Simulation summary

SI$_2$O$_6$ in C2/c, self-trapped electron polaron; r2SCAN+rVV10; trapping energy: 0.66 eV; level below conduction band: 2.37 eV; distortion energy: 1.71 eV; hopping barrier: 0.41 eV